{"compound": "Ba2Pd4InGe3", "space_group": "P-4m2", "method": "r2SCAN", "barium 5p occupation number per atom": 6.0, "centroid of the occupied Ba 5p PDOS (E_F = 0) [eV]": -13.35, "palladium 4d occupation number per atom": 9.3, "centroid of the occupied Pd 4d PDOS (E_F = 0) [eV]": -3.23, "indium 5s occupation number per atom": 1.3, "centroid of the occupied In 5s PDOS (E_F = 0) [eV]": -5.40}
{"compound": "orthorhombic Hg2ZnTe3", "space_group": "Imm2", "method": "PBEsol", "bulk modulus K [GPa]": 44}
{"compound": "orthorhombic Ge3AsP3", "space_group": "Pnma", "system": "(010) slab", "method": "r2SCAN", "γ_surf [J/m^2]": 0.6}
{"compound": "tetragonal AgCd2GaSe4", "space_group": "I-42m", "system": "silver-on-cadmium antisite defect, under the most favorable growth conditions for the defect", "method": "r2SCAN+rVV10 with HSE06 band edges", "defect formation energy with E_F halfway between the VBM and CBM [eV]": 0.39}
{"compound": "monoclinic HCuOF", "space_group": "P21/c", "system": "neutral fluorine vacancy, simulation box of 32 atoms", "method": "LDA", "remark": "doubtful: the run may have ended in a false, metastable or unconverged electronic or spin state", "total spin magnetic moment of the cell [μ_B]": 0.000, "highest spin moment of any atom [μ_B]": 0.000}
{"compound": "orthorhombic MgSiP2", "space_group": "Pna21", "method": "r2SCAN", "mean force-constant self-term for Mg [N/m]": 101, "mean force-constant self-term for Si [N/m]": 240, "mean force-constant self-term for P [N/m]": 188}
{"compound": "calcite-type CdCO3", "system": "600 K", "method": "r2SCAN", "κ_ph [W/m·K]": 2.2, "lattice thermal conductivity κ_pure of isotopically pure material [W/m·K]": 2.2, "κ_ph with boundary scattering for 100 nm grains [W/m·K]": 1.9, "thermal diffusivity of the lattice [mm²/s]": 0.72, "ρc_v [MJ/(m³ K)]": 3.00, "heat-capacity-weighted anharmonic linewidth (% of frequency)": 5.7}
{"compound": "orthorhombic V5Sb", "space_group": "Cmmm", "method": "r2SCAN", "N(E_F) including spin-orbit coupling [per eV per atom]": 0.74}
{"compound": "orthorhombic CaB4O7", "space_group": "Pmn21", "system": "boron vacancy, site 4b, x/a = 0.25, y/b = 0.82, z/c = 0.02", "method": "HSE06", "ε(3+/2+) − E_v [eV]": 0.56, "E_c − ε(3+/2+) [eV]": 8.03, "ε(2+/+) − E_v [eV]": 0.70, "E_c − ε(2+/+) [eV]": 7.89, "ε(+/-) − E_v [eV]": 1.75, "E_c − ε(+/-) [eV]": 6.84}
{"compound": "orthorhombic Sc2SbS", "space_group": "Pnma", "method": "Eliashberg theory (on r2SCAN's linear response, with PBEsol's spin-orbit correction)", "electronic heat capacity coefficient calculated with r2SCAN, after any correction for spin-orbit interaction [mJ/(mol K²)]": 3.91, "anisotropic Migdal–Eliashberg critical temperature T_c (r²SCAN, SOC-corrected where applicable) [K]": 0.0, "total EPC strength": 0.18, "isotropic Eliashberg T_c (r2SCAN, SOC-corrected where applicable) [K]": 0.0, "r2SCAN λ⟨ω²⟩ with spin-orbit correction where applied [meV²]": 111, "logarithmically averaged phonon energy ħω_log [meV]": 22.1}
{"compound": "orthorhombic AtF3", "space_group": "Cmcm", "method": "rev-vdW-DF2", "atomic volume [Å³/atom]": 18}
{"compound": "tetragonal Ta4Ir5", "space_group": "I4/mmm", "method": "r2SCAN", "Ta–Ir nearest-neighbor distance [Å]": 2.67}
{"compound": "Fm-3m MgSe(100) on Cmcm InPO4(011)", "method": "r2SCAN+rVV10 with HSE06 band edges", "band offset VBM(MgSe) − VBM(InPO4) [eV]": 2.54, "band offset CBM(MgSe) − CBM(InPO4) [eV]": 0.544}
{"compound": "rhombohedral NbW3O8", "space_group": "R3m", "method": "r2SCAN+D3(BJ)", "remark": "doubtful: the cell and its end members may not have kept one structure", "mixing energy relative to NbO2 and WO2 in the R3m structure [meV atom⁻¹]": -16.22}
{"compound": "tetragonal AuPbSeF", "space_group": "P4/nmm", "system": "in the AgPbSeF lattice", "method": "LDA+U", "calculated energy band gap [eV]": 0.4}
{"compound": "Ac2BiNiO6", "space_group": "C2/m", "method": "HSE06", "maximum absolute site-projected moment within Ni spheres [μ_B]": 1.62, "maximum absolute site-projected moment within Bi spheres [μ_B]": 0.11}
{"compound": "hexagonal NaNbSe2", "space_group": "P63/mmc", "system": "600 K", "method": "r2SCAN", "cutoff frequency for 50% of the phonon heat transport [cm-1]": 88, "cutoff frequency for 90% of the phonon heat transport [cm-1]": 161}
{"compound": "G-phase V6Ni16Si7", "method": "r2SCAN", "d ln M/d ln V": 2.22, "bulk modulus B [GPa]": 202}
{"compound": "Sr2Zn2O2TeS", "space_group": "P3m1", "method": "HSE06 + SOC", "undoped Seebeck coefficient at 900 K [μV K⁻¹]": -99}
{"compound": "zeta-Fe2N-type W2C", "method": "PBEsol", "shear modulus G [GPa]": 180, "Young's modulus [GPa]": 462, "observed": "W2C (hexagonal): Young's modulus 417 GPa"}
{"compound": "CaAg2SiTe4", "space_group": "I-42m", "system": "electrons", "method": "r2SCAN + SOC", "maximum power factor divided by relaxation time at 300 K with a Seebeck coefficient magnitude of at least 100 μV/K [×10¹⁰ W/(m K² s)]": 5.6}
{"compound": "rhombohedral Ba2Li3Ge", "space_group": "R-3m", "method": "PBEsol", "lowest optical-branch frequency at the BZ center (negative for an imaginary mode) [cm-1]": 58.49}
{"compound": "chalcopyrite CuAlTe2", "method": "r2SCAN+rVV10", "electron effective mass in the ab plane [m_e]": 0.45, "m_e*[001] [m_e]": 0.36}
{"compound": "cubic Ti6Ni16Si7", "space_group": "Fm-3m", "system": "Ga at infinite dilution", "method": "r2SCAN", "remark": "it replaces Si; with a chemical potential of -1.51 eV for the replaced atom", "ΔH_sol (elemental solute reference) [eV]": -0.34}